Mn4Fe6O15 in C2/c, no. 15 | DFT-HSE06 | highest magnetic moment on any atom 3.92 μB | saturation magnetization 0.00 T | energy advantage of parallel spin alignment over the best alternative arrangement -169 meV per magnetic atom
CaGa2S4 in Fddd, N on S's site, site 32h at 0.0 0.34 0.5 | DFT-HSE06 | (0/−1) CTL above the VBM 0.92 eV | (0/−1) CTL below the CBM 3.03 eV
Mg6Zn6In in Immm | DFT-r2SCAN | absorptive part of the interband relative permittivity at 3 eV 4.9 | absorptive part of the interband relative permittivity at 5 eV 1.1
Ba3BiO in Pm-3m, no. 221 | DFT-r2SCAN | cell volume per atom 32.3 A^3/atom
W6Pb2GeP3 in Cmm2, no. 35 | PET-OMAD-S (machine-learned potential) | cell volume per atom 16.7 A^3/atom
Rb2Hg2PdBr8 in C2/m, electrons | HSE06 + spin-orbit coupling | Seebeck coefficient at room temperature and a carrier concentration of 1e+18 cm⁻³ -659 uV/K | Seebeck coefficient at room temperature and a carrier concentration of 1e+19 cm⁻³ -460 uV/K | Seebeck coefficient at room temperature and a carrier concentration of 1e+20 cm⁻³ -261 uV/K | Seebeck coefficient at room temperature and a carrier concentration of 1e+21 cm⁻³ -61 uV/K
Mg6Sn2Si in Immm, no. 71, electrons | r²SCAN + spin-orbit coupling (remark: The undoped crystal's own electrons and holes change the coefficient by 10 μV/K or more up to 10¹⁸ per cm³ at 300 K, up to 10¹⁹ at 600 K and up to 10²⁰ at 900 K, and the second set's often at heavier doping and lower temperature too. Those values hang on the gap, and on giving electrons and holes the same relaxation time. r2SCAN usually makes a gap too narrow. HSE06 gives these bands a gap of 0.26 eV) | Seebeck coefficient at room temperature and a carrier concentration of 1e+18 cm⁻³ -451 uV/K | Seebeck coefficient at room temperature and a carrier concentration of 1e+19 cm⁻³ -300 uV/K | Seebeck coefficient at room temperature and a carrier concentration of 1e+20 cm⁻³ -152 uV/K | Seebeck coefficient at room temperature and a carrier concentration of 1e+21 cm⁻³ -41 uV/K
HfNb2Ge2 in P4/mbm, no. 127 | DFT-r2SCAN | real permittivity ε′ at 633 nm 4.2 | ε″(633 nm) 22